Calculated properties

Compound & Space group & Theory & Unit cell volume [Å³] & Number of formula units Z \\
\hline
tetragonal BaIn2La & #123 & HSE06 & 139.0 & 1 \\